Computed values

Formula; Space group; Method; Result
tetragonal UNiAs2; P4/nmm, tetragonal; DFT-r2SCAN; density of states at the Fermi level with spin-orbit coupling 0.57 per eV per atom
monoclinic La8IrSn2; C2/m, monoclinic; DFT-r2SCAN; density of states at the Fermi level with spin-orbit coupling 1.04 per eV per atom
cubic NiSnSe; P213, cubic; DFT-r2SCAN; density of states at the Fermi level with spin-orbit coupling 0.19 per eV per atom
orthorhombic La4InSbN; Cmcm, orthorhombic; r²SCAN+rVV10; density of states at the Fermi level with spin-orbit coupling 0.68 per eV per atom
Sc4CuAuC2; P-6m2; DFT-r2SCAN; density of states at the Fermi level with spin-orbit coupling 0.54 per eV per atom
orthorhombic Ag3Bi; Pmmn, orthorhombic; DFT-r2SCAN; density of states at the Fermi level with spin-orbit coupling 0.28 per eV per atom
monoclinic Ca2PtGe3; Cm, monoclinic; DFT-r2SCAN; density of states at the Fermi level with spin-orbit coupling 0.24 per eV per atom
orthorhombic WPt6Cu5; Cmmm, orthorhombic; DFT-r2SCAN; "density of states at the Fermi level with spin-orbit coupling 0.47 per eV per atom; E_coh with spin-orbit coupling 5.03 eV/atom"
tetragonal In4SbTe3; I4/mmm, tetragonal; r²SCAN+rVV10; density of states at the Fermi level with spin-orbit coupling 0.34 per eV per atom
La3TiSb5; P63/mcm; r²SCAN+rVV10; density of states at the Fermi level with spin-orbit coupling 0.30 per eV per atom
tetragonal Y4PtSe3; I4/mmm, tetragonal; DFT-r2SCAN; density of states at the Fermi level with spin-orbit coupling 0.74 per eV per atom
tetragonal TaNb2Fe5B2; P4/mbm, tetragonal; DFT-r2SCAN; "density of states at the Fermi level with spin-orbit coupling 0.33 per eV per atom; E_coh with spin-orbit coupling 5.78 eV/atom"
tetragonal Mg4In4Sn5; I4/m, tetragonal; DFT-r2SCAN; density of states at the Fermi level with spin-orbit coupling 0.42 per eV per atom
tetragonal Y2Pd4GaSn3; P-4m2, tetragonal; DFT-r2SCAN; density of states at the Fermi level with spin-orbit coupling 0.46 per eV per atom
orthorhombic YRhSn; Pnma, orthorhombic; DFT-r2SCAN; density of states at the Fermi level with spin-orbit coupling 0.52 per eV per atom
orthorhombic ZrV14W; Cmmm, orthorhombic; DFT-r2SCAN; "density of states at the Fermi level with spin-orbit coupling 1.15 per eV per atom; E_coh with spin-orbit coupling 4.83 eV/atom"